Computed values

When HfAu5Al4 (P4/mmm) is calculated with r2SCAN+SOC, the volume of the conventional unit cell is 165.8 Å³ and the number of formula units Z is 1. When Sr8Ni7H24 (Pm-3m) is calculated with r²SCAN, the unit cell volume is 399.8 Å³ and the number of atoms in the cell is 39. We ran r²SCAN on Ba3Y2WO9 (P-3m1) and found that its unit cell volume is 232.9 Å³ and its number of atoms in the cell is 15. When K3AgTe (P6_3/m) is calculated with HSE, the volume of the conventional unit cell (Z = 2) is 408.7 Å³. When MnIn2Se3S (P1) is calculated with r2SCAN+rVV10, the unit cell volume (7 atoms) is 188.0 Å³ and the volume per atom is 26.86 Å³. When Cs2Al2P2S (C2/m) is calculated with r²SCAN, the unit cell volume (Z = 2) is 391.8 Å³. When PtSSe (Pmn2_1) is calculated with r2SCAN+rVV10, the volume of the conventional unit cell (Z = 4) is 247.6 Å³. When Te (tellurium) (C2) is calculated with PBE+D3(BJ), the cell volume V (6 atoms) is 192.2 Å³. We ran r2SCAN+rVV10 on K6Po2Se (Immm) and found that its volume of the unit cell is 788.0 Å³ and its number of atoms in the cell is 18. When ScNiLiAl (F-43m) is calculated with BLYP, the conventional cell volume (Z = 4) is 244.0 Å³. We ran TPSS on SnGe2O6 (C2) and found that its unit cell volume is 283.6 Å³ and its number of atoms in the cell is 18. When BaLaNiRuO6 (R3) is calculated with r2SCAN+U, the cell volume (hexagonal axes, Z = 3) is 377.4 Å³.